Within r²SCAN+U, MgFeScO4 (P4122) (gap: HSE06, wavelength: 193, thickness: 500) is found to have a calculated Kane energy parameter of the lowest vertical band-to-band transition of 0.00 eV.